NaInBr₂ [Cmcm] by optB86b-vdW -> mass per unit volume 4.18 g/cm^3
CsSc(CO₃)₂ [R3̄m] by r2SCAN -> mass per unit volume 3.39 g/cm^3, cohesion energy 5.96 eV atom⁻¹